{"formula": "Al₅NAs₄", "sg": "R3m", "xc": "PBEsol+D3(BJ)", "unit cell volume (hexagonal axes) [Å³]": 601.3, "number of formula units Z": 3}